| Formula | Space group | Method | Result |
|---|---|---|---|
| BaPdZnGe<sub>2</sub> | I-4m2, tetragonal | r2SCAN meta-GGA | ε<sub>2</sub>^inter(0.5 eV) 43; ε<sub>2</sub>^inter(0.75 eV) 21; ε<sub>2</sub>^inter(1 eV) 13; ε<sub>2</sub>^inter(1.25 eV) 8.4; ε<sub>2</sub>^inter(1.5 eV) 8.0; ε<sub>2</sub>^inter(2 eV) 17 |
| TiMnPt<sub>2</sub>Ga<sub>2</sub> | P-3m1, trigonal | r2SCAN meta-GGA | ε<sub>2</sub>^inter(0.5 eV) 53; ε<sub>2</sub>^inter(0.75 eV) 37; ε<sub>2</sub>^inter(1 eV) 37; ε<sub>2</sub>^inter(1.25 eV) 25; ε<sub>2</sub>^inter(1.5 eV) 17; ε<sub>2</sub>^inter(2 eV) 17 |
| Ti5CO2N2 | R-3m | r2SCAN meta-GGA | ε<sub>2</sub>^inter(3 eV) 3.0; ε<sub>2</sub>^inter(5 eV) 5.4 |
| ErRh3B2 | P6/mmm, #191 | r2SCAN meta-GGA | ε<sub>2</sub>^inter(3 eV) 13; ε<sub>2</sub>^inter(5 eV) 8.1 |